DFT results

Al2In3Sb5 (C2/m, No. 12); DFT-PBEsol; cell volume 514.3 Å³; number of formula units Z 2
VCrO3F (P1, No. 1); r2SCAN+U; volume of the unit cell 123.1 Å³; number of formula units Z 2
FeLi3HP2O8 (P-1, No. 2); r2SCAN+U; cell volume V (15 atoms) 142.2 Å³
B2TeO6 (P-1, No. 2); r2SCAN+D4; unit cell volume (9 atoms) 95.94 Å³
NiZr3O (Cmcm, No. 63); DFT-r2SCAN; volume of the conventional unit cell (Z = 4) 320.8 Å³
Sn3In (I4/mmm, No. 139); DFT-r2SCAN; unit cell volume (8 atoms) 216.4 Å³
HgY5Te4 (I4/m, No. 87); r2SCAN+rVV10; conventional cell volume (20 atoms) 580.2 Å³
CoBa2O3 (Immm, No. 71); HISS (remark: doubtful); cell volume V 198.8 Å³; number of atoms in the cell 12
MgV2O6 (I4/mmm); DFT-PBE; unit cell volume (Z = 4) 1016 Å³
SrCsPSeS3 (Pnma, No. 62); r2SCAN+rVV10; unit cell volume (Z = 4) 810.9 Å³
NiBe2O3 (P-4m2, No. 115); DFT-r2SCAN; unit cell volume 93.00 Å³; number of atoms in the cell 12
RuAl2N3 (Pmmn); DFT-PBEsol; cell volume V 105.5 Å³; number of atoms in the cell 12; volume per atom 8.794 Å³